First-principles data

| Crystal | Space group | Functional | Remark | Result |
|---|---|---|---|---|
| CaLa₂Zn₂ | P4/mbm, no. 127 | DFT-r2SCAN | - | calcium 3d density of states at the Fermi energy per eV per calcium atom 0.39; lanthanum 5d density of states at the Fermi energy per eV per lanthanum atom 1.29; lanthanum 4f density of states at the Fermi energy per eV per lanthanum atom 0.11; zinc 3d density of states at the Fermi energy per eV per zinc atom 0.012 |
| ScGe (010)/cubic SrZrO₃ (110) interface | - | r2SCAN+rVV10 with HSE06 band edges | this method failed a lab check: a barrier's change between two metals on one substrate | Schottky barrier Φ_n 0.73 eV; Schottky barrier Φ_p 4.12 eV |
| NiPd2F9 | P321 | r2SCAN+U | - | magnetic moment on the nickel atom 1.74 Bohr magnetons; magnetic moment on the palladium atom -0.32 Bohr magnetons |
| K3Cu2MgF9 | P4/mmm | DFT-r2SCAN | - | incompressibility 85 GPa |